Crystal, Space group, System, Theory, Remark, Result
Rb2UIBr5, Cm, -, r²SCAN+U shifted to the HSE06 gap, -, direct absorption edge (α = 1 μm⁻¹) 3.09 eV; theoretical absorption threshold measured from the band-gap energy 0.14 eV; direct absorption edge (α = 10 μm⁻¹) 4.90 eV; direct absorption coefficient at 589 nm 0.00 per μm; ideal solar conversion efficiency of a 0.5 micron thick PV cell without phonon-assisted absorption 1.7 %
wolframite-type ScTaO4, P2/c, "N on O's site, site 4g at 0.28 0.39 0.06", r²SCAN with HSE06 band edges, -, emission FWHM at room temperature for electron capture in charge state 0 0.70 eV
C4H12O3P2, C2/c, -, r²SCAN+rVV10, -, elastic tensor component C11 23.6 GPa; elastic tensor component C12 6.0 GPa; elastic tensor component C13 8.3 GPa; elastic tensor component C22 21.3 GPa; elastic tensor component C23 9.2 GPa; elastic tensor component C33 21.3 GPa
orthorhombic BaO₉Rb₄Si₃, "Ama2, orthorhombic", -, HSE06, -, theoretical direct band gap 5.88 eV; theoretical band gap in the presence of spin-orbit coupling 5.88 eV
monoclinic AgBa₆O₂, "C2/c, monoclinic", -, r²SCAN+rVV10, -, atomic volume 44.7 Å³ per atom
monoclinic As₄Fe₂MoTi, "Pm, monoclinic", in the CrMoFe₂As₄ lattice, r2SCAN, -, N(E) within ~0.2 eV of EF 0.411 states/eV per atom; spin polarization near the Fermi level -0.13 %; maximum local spin moment 2.735 Bohr magnetons
tetragonal Au₄CuPd₄, "I4/mmm, tetragonal", -, r2SCAN, -, elastic tensor component C11 241 GPa; elastic tensor component C12 119 GPa; elastic tensor component C13 154 GPa; elastic tensor component C33 194 GPa; elastic tensor component C44 62.8 GPa; elastic tensor component C66 16.4 GPa
tetragonal Ba₁₁In₆O₃, "I4/mcm, tetragonal", -, r2SCAN, -, Ba-projected ⟨ωph⟩ 71 cm^-1; In-projected ⟨ωph⟩ 77 cm^-1; O-projected ⟨ωph⟩ 207 cm^-1
orthorhombic FeNbSc, "Amm2, orthorhombic", -, r²SCAN+SOC, -, spin magnetization μ₀M 0.25 T
orthorhombic Lu(CO₃)(OH), "P2₁2₁2₁, orthorhombic", -, r2SCAN, -, energy above the convex hull 0.0 meV per atom; cohesive energy (E_coh) 5.96 eV/atom; D_calc 6.02 g/cc
KHg(HF2)F4, P-1, -, r2SCAN, -, K 3p electron count per atom (filled states) 6.0; centroid of the occupied K 3p PDOS (E_VBM = 0) -9.28 eV; Hg 5d electron count per atom (filled states) 9.1; centroid of the occupied Hg 5d PDOS (E_VBM = 0) -6.18 eV; H 1s electron count per atom (filled states) 0.3; centroid of the occupied H 1s PDOS (E_VBM = 0) -4.77 eV
orthorhombic GeSnSr₂, "Amm2, orthorhombic", -, r2SCAN, -, CIELAB lightness L* 72; CIELAB a* -1; yellowness (b*) 1; C* value in CIELAB color space 1
hexagonal BaO₃Pd, "P6₃cm, hexagonal", -, r2SCAN, -, elastic tensor component C11 122 GPa; elastic tensor component C12 49.4 GPa; elastic tensor component C13 37.1 GPa; elastic tensor component C33 212 GPa; elastic tensor component C44 28.1 GPa
tetragonal Ba₅SrZn₄, "P4/mmm, tetragonal", -, r2SCAN, -, free-carrier plasma frequency 2.98 eV; rms electron group velocity at EF 4.00 ×10⁵ m/s; ρ·λ 24.0 ×10⁻¹⁶ Ω m²; minimum unscreened plasma frequency 1.80 eV; maximum plasma energy ħω_p 3.42 eV; ρλ along the most favorable axis 18.0 ×10⁻¹⁶ Ω m²
hexagonal Al₃PtY₁₀, "P6₃/mmc, hexagonal", -, r2SCAN, -, electron count per formula unit in the interstitial region 0.77
monoclinic Al₂Cl₈V, "C2/c, monoclinic", -, r²SCAN+U+rVV10, -, density-of-states mass of conduction electrons 13 m0; NC (300 K) 1.2e+21 cm^-3; ΔE to next CB (same spin) 0.01 eV; hole DOS mass mdh 20 m0; VB effective density of states at room temperature 2.2e+21 cm^-3; VB1–VB2 splitting in the spin channel of the VBM 0.04 eV
trigonal Be₂K₃O₆Pa, "P-3m1, trigonal", -, HSE06, -, theoretical band gap 4.48 eV
AgInMo2O8, P-3m1, -, r2SCAN, -, energy above the convex hull 27 meV per atom; cohesive energy (E_coh) 5.08 eV/atom; D_calc 4.70 g/cc
Bi2OS2, Cmc21, holes, r²SCAN+SOC, "The undoped crystal's own electrons and holes change the coefficient by 10 μV/K or more up to 10¹⁸ per cm³ at 900 K, and the second set's often at heavier doping and lower temperature too. Those values hang on the gap, and on giving electrons and holes the same relaxation time. r2SCAN usually makes a gap too narrow. HSE06 gives these bands a gap of 1.29 eV", "Seebeck coefficient (1e+18 cm⁻³ doping, 600 K) 594 μV K⁻¹; Seebeck coefficient (1e+19 cm⁻³ doping, 600 K) 396 μV K⁻¹; Seebeck coefficient (1e+20 cm⁻³ doping, 600 K) 208 μV K⁻¹; Seebeck coefficient (1e+21 cm⁻³ doping, 600 K) 73 μV K⁻¹"
RbK2SbCl6, R3, -, r²SCAN+rVV10, -, magnitude of the Sb quadrupole coupling constant 20.8 MHz; highest zero-field quadrupole resonance frequency of the Sb nuclei 6.24 MHz
monoclinic As₄Cd₂MgZn, "P2₁, monoclinic", -, r2SCAN, -, atomic volume 22.4 Å³ per atom
monoclinic Cd₄Li₈PbSn₃Te₁₆, "Pm, monoclinic", -, HSE06, -, theoretical band gap 1.18 eV
tetragonal Cl₁₀NaPu₄, "I4/m, tetragonal", -, r²SCAN+U, -, magnetic moment at the Pu site 5.39 Bohr magnetons
Cs2UI6, P-3m1, -, HSE06, doubtful: it includes the strain energy of another functional's geometry, formation energy from the elements -1.59 eV/atom